DFT results

V$_{2}$CaO$_{6}$ (C2/m, No. 12); HSE06 hybrid DFT (remark: it relaxed far from the starting structure); unit-cell volume 272.3 Å³; number of formula units Z 2
Zn$_{6}$CuMn (Fm$\bar{3}$m, No. 225); DFT (PBEsol) (remark: not the ground state); cell volume 417.6 Å³; number of atoms in the cell 32
Ag5InGe (P4/mmm); r2SCAN meta-GGA; cell volume V (Z = 1) 131.9 Å³
NiPdGeSi (Pm, No. 6); MACE-MPA-0 (machine-learned potential); unit cell volume 113.4 Å³; number of formula units Z 2; volume per atom 14.18 Å³
Ni$_{2}$CoHfSi$_{4}$ (Pm, No. 6); DFT (PBEsol); cell volume V 102.8 Å³; number of atoms in the cell 8; volume per atom 12.84 Å³
V$_{2}$BaO$_{6}$ (C222, No. 21); HSE06 hybrid DFT; unit cell volume (Z = 6) 859.1 Å³
CuRhLu$_{2}$Ge$_{4}$ (Amm2, No. 38); DFT (PBEsol); unit-cell volume (16 atoms) 284.6 Å³; volume per atom 17.79 Å³
Zr5Ge4 (Pnma); r2SCAN meta-GGA; volume of the conventional unit cell 697.0 Å³; number of atoms in the cell 36
GaBaON (Cmce, No. 64); r2SCAN meta-GGA; unit cell volume (32 atoms) 530.6 Å³
Al$_{2}$Rh$_{3}$Ir$_{3}$ (Pmmm, No. 47); DFT (PBEsol); unit cell volume (Z = 1) 109.8 Å³
Cd$_{4}$PbTe$_{5}$ (R3m, No. 160); SevenNet-l3i5+D3(BJ) (machine-learned potential); unit cell volume (hexagonal axes, Z = 3) 1105 Å³
wurtzite GaN (P63mc); r2SCAN meta-GGA; cell volume (Z = 2) 45.48 Å³
Be$_{2}$PdCo$_{2}$ (I4/mmm, No. 139); r2SCAN meta-GGA; volume of the conventional unit cell (10 atoms) 101.9 Å³; volume per atom 10.19 Å³
HgCu$_{18}$Sr$_{17}$P$_{18}$ (P$\bar{3}$m1, No. 164); HSE06 hybrid DFT; volume of the unit cell (Z = 1) 1120 Å³
Pd$_{2}$Au (Fm$\bar{3}$m, No. 225); OFR2; volume of the conventional unit cell (Z = 4) 223.8 Å³; volume per atom 18.65 Å³
HfO2 (P42/nmc); M06-SX; unit cell volume (Z = 2) 65.90 Å³
LiNbO3-type TaLiO$_{3}$; r2SCAN meta-GGA; volume of the conventional unit cell (hexagonal axes, 30 atoms) 315.3 Å³
Ge$_{4}$SSe$_{2}$Te (Cmmm, No. 65); PET-OMat-S (machine-learned potential); unit cell volume 370.0 Å³; number of formula units Z 2; volume per atom 23.13 Å³
TiSi$_{3}$O$_{8}$ (C2/m, No. 12); optB88-vdW; conventional cell volume (Z = 2) 207.2 Å³
Ba$_{2}$MgTeO$_{6}$ (Fm$\bar{3}$m, No. 225); MACE-MPA-0 (machine-learned potential); unit-cell volume (Z = 4) 561.4 Å³
AlGa$_{2}$Ag$_{8}$ (C2/m, No. 12); r2SCAN meta-GGA; unit cell volume (Z = 2) 369.6 Å³
antiperovskite SnBa$_{3}$O; r2SCAN meta-GGA; cell volume 163.1 Å³; number of atoms in the cell 5
Sb$_{2}$S$_{2}$Se (R$\bar{3}$m, No. 166); HSE06+D3; unit cell volume (hexagonal axes) 380.1 Å³; number of atoms in the cell 15
GeOsS (Pmn2$_{1}$, No. 31); r²SCAN+rVV10; unit cell volume 286.4 Å³; number of atoms in the cell 18; volume per atom 15.91 Å³
HfSe (I4$_{1}$md, No. 109); N12-SX; cell volume 152.5 Å³; number of atoms in the cell 8
AlCu$_{3}$ (Pmmn, No. 59); revTPSS; conventional cell volume (8 atoms) 95.28 Å³
CuRhMg$_{4}$ (P4/mmm, No. 123); r2SCAN meta-GGA; unit cell volume (6 atoms) 102.6 Å³
NbScSr$_{2}$O$_{6}$ (I4/m, No. 87); DFT (PBEsol); volume of the conventional unit cell 257.9 Å³; number of formula units Z 2; volume per atom 12.89 Å³
CuTe$_{2}$I (P2$_{1}$/c, No. 14); PET-OMat-S+D3(BJ) (machine-learned potential) (remark: doubtful: it relaxed to a cell whose proportions differ from the given one's by over 8%); conventional cell volume (Z = 4) 466.4 Å³
Zn$_{2}$SrLi$_{2}$Ge$_{2}$ (R$\bar{3}$m, No. 166); r2SCAN meta-GGA; cell volume V (hexagonal axes) 407.2 Å³; number of atoms in the cell 21
trirutile Ta$_{2}$CuO$_{6}$; r2SCAN meta-GGA; cell volume 204.3 Å³; number of formula units Z 2
Ni$_{13}$Y$_{3}$B$_{2}$ (P6/mmm, No. 191); r2SCAN meta-GGA; unit cell volume 225.5 Å³; number of formula units Z 1